Calculated properties

Within r2SCAN, Hf2PbSiO8 (space group Pm, no. 6) is found to have a unit-cell volume (12 atoms) of 139.2 Å³ and a volume per atom of 11.60 Å³. Within LDA, Sn2Cu3Sb (space group P4/mmm, no. 123) is found to have a unit-cell volume (6 atoms) of 105.5 Å³ and a volume per atom of 17.59 Å³.